{"formula": "monoclinic Ta3S4", "sg": "#12", "xc": "DFT-PBE", "unit-cell volume [Å³]": 245.1, "number of atoms in the cell": 14}
{"formula": "hexagonal ErNi4B", "sg": "#191", "xc": "DFT (r2SCAN)", "unit-cell volume (Z = 2) [Å³]": 143.2}
{"formula": "rhombohedral Sr2Mg2Sb2Te", "sg": "#166", "xc": "r²SCAN+rVV10", "unit-cell volume (hexagonal axes) [Å³]": 672.2, "number of atoms in the cell": 21, "volume per atom [Å³]": 32.01}
{"formula": "tetragonal Bi2O3", "sg": "#129", "xc": "optB86b-vdW", "unit-cell volume (Z = 2) [Å³]": 157.8, "volume per atom [Å³]": 15.78}
{"formula": "MgHg2ZnTe4", "sg": "P-4m2", "xc": "DFT-PBEsol", "unit-cell volume [Å³]": 259.5, "number of formula units Z": 1}
{"formula": "monazite-(Nd) (NdPO4)", "xc": "optB86b-vdW", "unit-cell volume (24 atoms) [Å³]": 294.5}
{"formula": "cubic MgBe3Se4", "sg": "#215", "xc": "PET-OMAD-S (machine-learned potential)", "unit-cell volume [Å³]": 152.5, "number of atoms in the cell": 8}
{"formula": "rhombohedral Pd6Pt19Cu7", "sg": "#155", "xc": "DFT (r2SCAN)", "unit-cell volume (hexagonal axes, 96 atoms) [Å³]": 1391}